First-principles data

r2SCAN+rVV10 gives BaSrCuAl intermetallic (space group #160) a per-atom electron population of the occupied Ba(5p) states of 6.0, a centroid of the occupied Ba 5p PDOS (EF = 0) of -14.15 eV, a per-atom electron population of the occupied Cu(3d) states of 9.8, a centroid of the occupied Cu 3d PDOS (EF = 0) of -3.03 eV, a per-atom electron population of the occupied Al(3p) states of 3.1 and a centroid of the occupied Al 3p PDOS (EF = 0) of -1.53 eV. r2SCAN+rVV10 predicts that potassium lithium chromium selenide (K2LiCrSe4) (space group #70) has a per-atom electron population of the occupied K(3p) states of 6.0, a centroid of the occupied K 3p PDOS (EF = 0) of -13.70 eV, a per-atom electron population of the occupied Cr(3d) states of 5.0, a centroid of the occupied Cr 3d PDOS (EF = 0) of -2.65 eV, a per-atom electron population of the occupied Se(4p) states of 4.7 and a centroid of the occupied Se 4p PDOS (EF = 0) of -2.23 eV. r2SCAN+U predicts that strontium chromium oxide (Sr9Cr5O18) (space group #36) has a per-atom electron population of the occupied Cr(3d) states of 4.0, a centre of gravity of the occupied Cr 3d states with respect to the top of the valence band of -3.31 eV, a per-atom electron population of the occupied O(2p) states of 5.1 and a centre of gravity of the occupied O 2p states with respect to the top of the valence band of -3.32 eV. DFT (r2SCAN) gives Ba2O28S8Si (space group #14) a per-atom electron population of the occupied O(2p) states of 4.8 and a centre of gravity of the occupied O 2p states with respect to the top of the valence band of -3.30 eV. r2SCAN+U predicts that cesium chromium fluoride (CsCr3F9) (space group #191) has a per-atom electron population of the occupied Cs(5p) states of 6.0, a centroid of the occupied Cs 5p PDOS (EF = 0) of -9.54 eV, a per-atom electron population of the occupied Cr(3d) states of 4.0, a centroid of the occupied Cr 3d PDOS (EF = 0) of -4.31 eV, a per-atom electron population of the occupied F(2p) states of 5.7 and a centroid of the occupied F 2p PDOS (EF = 0) of -6.93 eV. DFT (r2SCAN) predicts that Hf2V3Ga4 intermetallic (space group #14) has a per-atom electron population of the occupied Ga(4p) states of 2.5 and a centroid of the occupied Ga 4p PDOS (EF = 0) of -2.76 eV. r2SCAN+rVV10 predicts that C15H12Au2Cl6N4 (space group #2) has a per-atom electron population of the occupied H(1s) states of 0.7, a centre of gravity of the occupied H 1s states with respect to the top of the valence band of -5.90 eV, a per-atom electron population of the occupied Cl(3p) states of 5.4 and a centre of gravity of the occupied Cl 3p states with respect to the top of the valence band of -2.03 eV. DFT (r2SCAN) gives barium platinum silicide (BaPtSi4) (space group #12) a per-atom electron population of the occupied Ba(5p) states of 5.9, a centroid of the occupied Ba 5p PDOS (EF = 0) of -13.44 eV, a per-atom electron population of the occupied Pt(5d) states of 9.0, a centroid of the occupied Pt 5d PDOS (EF = 0) of -4.27 eV, a per-atom electron population of the occupied Si(3p) states of 2.9 and a centroid of the occupied Si 3p PDOS (EF = 0) of -4.13 eV. DFT (r2SCAN) predicts that Ca2Au5Zn5 intermetallic (space group #47) has a per-atom electron population of the occupied Au(5d) states of 9.8, a centroid of the occupied Au 5d PDOS (EF = 0) of -4.96 eV, a per-atom electron population of the occupied Zn(3d) states of 10 and a centroid of the occupied Zn 3d PDOS (EF = 0) of -7.68 eV. r2SCAN+rVV10 gives CsRbPb2Bi2 (space group Imm2) a per-atom electron population of the occupied Cs(5p) states of 6.0, a centre of gravity of the occupied Cs 5p states with respect to the top of the valence band of -9.65 eV, a per-atom electron population of the occupied Rb(4p) states of 6.0, a centre of gravity of the occupied Rb 4p states with respect to the top of the valence band of -12.46 eV, a per-atom electron population of the occupied Pb(6s) states of 1.8 and a centre of gravity of the occupied Pb 6s states with respect to the top of the valence band of -7.89 eV. DFT (r2SCAN) predicts that Co2Ni3Pt3 intermetallic (space group #71) has a per-atom electron population of the occupied Co(3d) states of 7.7, a centroid of the occupied Co 3d PDOS (EF = 0) of -2.85 eV, a per-atom electron population of the occupied Ni(3d) states of 8.8, a centroid of the occupied Ni 3d PDOS (EF = 0) of -2.04 eV, a per-atom electron population of the occupied Pt(5d) states of 9.0 and a centroid of the occupied Pt 5d PDOS (EF = 0) of -3.84 eV. DFT (r2SCAN) predicts that TlPdPuS3 (space group Cmcm) has a per-atom electron population of the occupied Pu(5f) states of 5.1, a centroid of the occupied Pu 5f PDOS (EF = 0) of -1.37 eV, a per-atom electron population of the occupied S(3p) states of 4.4 and a centroid of the occupied S 3p PDOS (EF = 0) of -2.98 eV. r2SCAN+U predicts that lanthanum nickel neptunium oxide (LaNiNpO6) (space group #163) has a per-atom electron population of the occupied La(5d) states of 1.0, a centre of gravity of the occupied La 5d states with respect to the top of the valence band of -2.95 eV, a per-atom electron population of the occupied La(4f) states of 0.2, a centre of gravity of the occupied La 4f states with respect to the top of the valence band of -1.90 eV, a per-atom electron population of the occupied Ni(3d) states of 8.2 and a centre of gravity of the occupied Ni 3d states with respect to the top of the valence band of -2.60 eV. DFT (r2SCAN) gives C6Cs2KMnN6 (space group #14) a per-atom electron population of the occupied C(2p) states of 2.5, a centre of gravity of the occupied C 2p states with respect to the top of the valence band of -4.13 eV, a per-atom electron population of the occupied N(2p) states of 3.6 and a centre of gravity of the occupied N 2p states with respect to the top of the valence band of -3.62 eV. DFT (r2SCAN) predicts that Y2Au6Zn intermetallic (space group #164) has a per-atom electron population of the occupied Y(4d) states of 2.1, a centroid of the occupied Y 4d PDOS (EF = 0) of -3.10 eV, a per-atom electron population of the occupied Au(5d) states of 9.7, a centroid of the occupied Au 5d PDOS (EF = 0) of -4.77 eV, a per-atom electron population of the occupied Zn(3d) states of 10 and a centroid of the occupied Zn 3d PDOS (EF = 0) of -7.62 eV. DFT (r2SCAN) predicts that nickel palladium rhodium sulfide (NiPdRhS4) (space group #74) has a per-atom electron population of the occupied Ni(3d) states of 8.5, a centroid of the occupied Ni 3d PDOS (EF = 0) of -2.79 eV, a per-atom electron population of the occupied Pd(4d) states of 8.9, a centroid of the occupied Pd 4d PDOS (EF = 0) of -3.04 eV, a per-atom electron population of the occupied Rh(4d) states of 7.8 and a centroid of the occupied Rh 4d PDOS (EF = 0) of -3.04 eV. DFT (r2SCAN) predicts that yttrium nickel indium germanide (Y2Ni4InGe3) (space group #115) has a per-atom electron population of the occupied Y(4d) states of 2.1, a centroid of the occupied Y 4d PDOS (EF = 0) of -2.63 eV, a per-atom electron population of the occupied Ni(3d) states of 8.9, a centroid of the occupied Ni 3d PDOS (EF = 0) of -1.98 eV, a per-atom electron population of the occupied In(5s) states of 1.1 and a centroid of the occupied In 5s PDOS (EF = 0) of -6.38 eV. DFT (r2SCAN) gives CGa4N3V8 (space group #164) a per-atom electron population of the occupied C(2p) states of 3.2, a centroid of the occupied C 2p PDOS (EF = 0) of -4.73 eV, a per-atom electron population of the occupied N(2p) states of 4.1 and a centroid of the occupied N 2p PDOS (EF = 0) of -6.53 eV. DFT (r2SCAN) gives Sr3N2 (space group C2/m) a per-atom electron population of the occupied N(2p) states of 4.8 and a centre of gravity of the occupied N 2p states with respect to the top of the valence band of -0.80 eV. DFT (r2SCAN) predicts that NbMnP (space group Pnma) has a per-atom electron population of the occupied Nb(4d) states of 4.5, a centroid of the occupied Nb 4d PDOS (EF = 0) of -3.20 eV, a per-atom electron population of the occupied Mn(3d) states of 5.8, a centroid of the occupied Mn 3d PDOS (EF = 0) of -2.51 eV, a per-atom electron population of the occupied P(3p) states of 3.7 and a centroid of the occupied P 3p PDOS (EF = 0) of -5.45 eV. DFT (r2SCAN) gives nickel silicide (Ni5Si3) (space group #193) a per-atom electron population of the occupied Ni(3d) states of 8.9, a centroid of the occupied Ni 3d PDOS (EF = 0) of -2.64 eV, a per-atom electron population of the occupied Si(3p) states of 3.1 and a centroid of the occupied Si 3p PDOS (EF = 0) of -5.25 eV. r2SCAN+rVV10 gives Na3CeSb3Se8 (space group R-3m) a per-atom electron population of the occupied Ce(5d) states of 2.2, a per-atom electron population of the occupied Ce(4f) states of 1.0, a centre of gravity of the occupied Ce 4f states with respect to the top of the valence band of -0.90 eV, a per-atom electron population of the occupied Sb(5s) states of 1.9, a centre of gravity of the occupied Sb 5s states with respect to the top of the valence band of -7.95 eV and a per-atom electron population of the occupied Sb(5p) states of 2.3. DFT (r2SCAN) predicts that iron zirconium germanide (Fe2ZrGe) (space group #225) has a per-atom electron population of the occupied Ge(4p) states of 3.2 and a centroid of the occupied Ge 4p PDOS (EF = 0) of -3.87 eV. DFT (r2SCAN) predicts that Ba8Zn2Ga (space group C2/m) has a per-atom electron population of the occupied Ga(4p) states of 3.4 and a centroid of the occupied Ga 4p PDOS (EF = 0) of -0.85 eV. DFT (r2SCAN) predicts that Nb3NiC (space group Cmcm) has a per-atom electron population of the occupied Nb(4d) states of 4.1, a centroid of the occupied Nb 4d PDOS (EF = 0) of -2.70 eV, a per-atom electron population of the occupied Ni(3d) states of 8.7, a centroid of the occupied Ni 3d PDOS (EF = 0) of -2.51 eV, a per-atom electron population of the occupied C(2p) states of 3.2 and a centroid of the occupied C 2p PDOS (EF = 0) of -4.29 eV. r2SCAN+rVV10 gives C4H12F10N2Th2 (space group #14) a per-atom electron population of the occupied N(2p) states of 3.8, a centre of gravity of the occupied N 2p states with respect to the top of the valence band of -5.54 eV, a per-atom electron population of the occupied H(1s) states of 0.6, a centre of gravity of the occupied H 1s states with respect to the top of the valence band of -4.40 eV, a per-atom electron population of the occupied Th(6d) states of 1.1 and a centre of gravity of the occupied Th 6d states with respect to the top of the valence band of -2.49 eV. DFT (r2SCAN) predicts that ThPdAl (space group P-62m) has a per-atom electron population of the occupied Th(6d) states of 2.8, a centroid of the occupied Th 6d PDOS (EF = 0) of -2.55 eV, a per-atom electron population of the occupied Th(5f) states of 0.5, a centroid of the occupied Th 5f PDOS (EF = 0) of -1.93 eV, a per-atom electron population of the occupied Pd(4d) states of 9.1 and a centroid of the occupied Pd 4d PDOS (EF = 0) of -4.03 eV. DFT (r2SCAN) predicts that GeSc2Te (space group #160) has a per-atom electron population of the occupied Te(5s) states of 1.7, a centroid of the occupied Te 5s PDOS (EF = 0) of -11.81 eV, a per-atom electron population of the occupied Te(5p) states of 4.7 and a centroid of the occupied Te 5p PDOS (EF = 0) of -3.42 eV. r2SCAN+U predicts that As2MnO7 (space group #4) has a per-atom electron population of the occupied O(2p) states of 4.9 and a centre of gravity of the occupied O 2p states with respect to the top of the valence band of -2.46 eV. r2SCAN+U gives Ca3Mn2CmO8 (space group #99) a per-atom electron population of the occupied O(2p) states of 5.1 and a centroid of the occupied O 2p PDOS (EF = 0) of -4.10 eV. r2SCAN+rVV10 gives Cu(IO3)2·2H2O (space group P21/c) a per-atom electron population of the occupied O(2p) states of 5.0 and a centre of gravity of the occupied O 2p states with respect to the top of the valence band of -3.44 eV. DFT (r2SCAN) predicts that Cs2CaZn3F12 (space group R-3m) has a per-atom electron population of the occupied Cs(5p) states of 6.0, a centroid of the occupied Cs 5p PDOS (EF = 0) of -5.12 eV, a per-atom electron population of the occupied Zn(3d) states of 9.7, a centroid of the occupied Zn 3d PDOS (EF = 0) of -4.30 eV, a per-atom electron population of the occupied F(2p) states of 5.7 and a centroid of the occupied F 2p PDOS (EF = 0) of -2.19 eV.